| crystal | space group | method | cell volume (Z = 2) [Å³] |
|---|---|---|---|
| W₂TaVC₂ | Cm, #8 | AM05 | 146.6 |